At the DFT-PBE level, europium iron garnet (Eu3Fe5O12) shows a spin magnetic moment μ_S on the europium atom of 6.13 μ_B and a spin magnetic moment μ_S on the iron atom of 3.26 μ_B.